## Al2B3N5 (R3m)
DFT-PBEsol results
volume of the conventional unit cell (hexagonal axes): 229.9 Å³
number of formula units Z: 3

## GaMo2C MAX phase
DFT-r2SCAN results
cell volume V (Z = 2): 105.9 Å³

## AlIn2Sc2N5 (R3m)
PET-OMat-S (machine-learned potential) results
unit-cell volume (hexagonal axes): 345.5 Å³
number of formula units Z: 3
volume per atom: 11.52 Å³

## Ru3Zr4FeTe4 (Pm)
r2SCAN+rVV10 results
cell volume (12 atoms): 222.1 Å³

## Li11NaP4 (R-3m)
r2SCAN+rVV10 results
volume of the conventional unit cell (hexagonal axes): 646.6 Å³
number of formula units Z: 3
volume per atom: 13.47 Å³

## Pd3Ag4 (Immm)
PET-MAD-S 1.6 (machine-learned potential) results
unit cell volume: 227.6 Å³
number of atoms in the cell: 14

## Zn2Ag2Sr3Sb4 (P-3m1)
DFT (LDA) results
cell volume: 290.2 Å³
number of atoms in the cell: 11

## C8H12N4 (P-1)
rVV10 results
unit cell volume: 220.7 Å³
number of formula units Z: 1

## Ga4AlN5 (I-4)
DFT (LDA) results
unit cell volume: 220.1 Å³
number of formula units Z: 2
volume per atom: 11.00 Å³

## Sc6Ca2S9 (P-31m)
r2SCAN+rVV10 results
conventional cell volume: 337.3 Å³
number of formula units Z: 1

## TiRh3B (Pm-3m)
DFT-r2SCAN results
unit cell volume: 66.24 Å³
number of formula units Z: 1

## NiHf2 (I4/mcm)
DFT-PBEsol results
cell volume (Z = 4): 207.1 Å³

## PtNi4Y2Ge3 (P-4m2)
DFT-r2SCAN results
unit cell volume: 159.3 Å³
number of atoms in the cell: 10

## dhcp cobalt metal
DFT-PBE results
volume of the unit cell: 43.73 Å³
number of atoms in the cell: 4

## Mn2Co3Pt3 (Pmm2)
DFT-PBEsol results
unit cell volume: 101.0 Å³
number of formula units Z: 1

## NiMnTaTi (F-43m)
r2SCAN+SOC results
volume of the conventional unit cell: 218.7 Å³
number of atoms in the cell: 16

## In2Zn3GeO8 (Cm)
SevenNet-0 (machine-learned potential) results
volume of the unit cell: 343.9 Å³
number of atoms in the cell: 28

## half-Heusler HfPdSn (F-43m)
r2SCAN+rVV10 results
conventional cell volume: 250.2 Å³
number of formula units Z: 4

## ordered Sn1.5Ge0.5Pb (Imm2)
DFT-PBE results
volume of the conventional unit cell (12 atoms): 441.9 Å³

## Ga2Mg2Se4S (P-3m1)
rev-vdW-DF2 results
conventional cell volume: 206.5 Å³
number of atoms in the cell: 9
volume per atom: 22.95 Å³

## CrNbW2N4 (P3m1)
DFT-PBEsol results
volume of the conventional unit cell: 154.4 Å³
number of atoms in the cell: 16

## Ge8SSe6Te (Cmmm)
DFT-PBEsol results
unit cell volume: 694.2 Å³
number of formula units Z: 2
volume per atom: 21.69 Å³

## SrIr2SiGe (I4mm)
DFT-PBEsol results
cell volume (10 atoms): 179.8 Å³
volume per atom: 17.98 Å³

## SiGeO4 (I41md)
PBEsol+D3(BJ) results
volume of the unit cell: 206.7 Å³
number of atoms in the cell: 24
volume per atom: 8.611 Å³

## Ta2NiS5 (Cmcm)
HSEsol results
volume of the unit cell: 642.2 Å³
number of atoms in the cell: 32
volume per atom: 20.07 Å³

## TlRbI2Br2 (Ama2)
DFT-HSE06 results
unit-cell volume: 1208 Å³
number of formula units Z: 4

## Ti7Ag (Fm-3m)
PET-OMAD-S (machine-learned potential) results
unit-cell volume (Z = 4): 528.3 Å³

## MnCa3N3 (Cmcm)
DFT-r2SCAN results
unit cell volume (28 atoms): 425.6 Å³

## VCaO3F (Pnma)
DFT-r2SCAN results
conventional cell volume: 282.2 Å³
number of formula units Z: 4

## rhenium(IV) oxide (C2/c)
DFT-r2SCAN results
conventional cell volume (12 atoms): 131.8 Å³

## InNa6F12 (R-3)
DFT-r2SCAN results
conventional cell volume (hexagonal axes): 790.0 Å³
number of atoms in the cell: 57

## SnPb2S2Se (I4mm)
DFT-PBE results
cell volume V (Z = 2): 337.1 Å³